Calculated properties

According to AMSET without the carriers' screening of phonons (r2SCAN's bands fitted to HSE06's, with spin-orbit coupling), CsAgTe<sub>3</sub> in C2/c has an AMSET carrier mobility at an n-type doping level of 10¹⁹ cm⁻³ and T = 600 K of 70 cm²/Vs.